Calculated properties

When Fe$_{2}$PtNi$_{9}$ (No. 123) is calculated with PBEsol, the unit cell volume is 131.6 Å³, the number of formula units Z is 1 and the volume per atom is 10.97 Å³. When WMo$_{2}$Pt (No. 123) is calculated with PET-OMat-S (machine-learned potential), the unit cell volume (Z = 1) is 62.70 Å³ and the volume per atom is 15.68 Å³.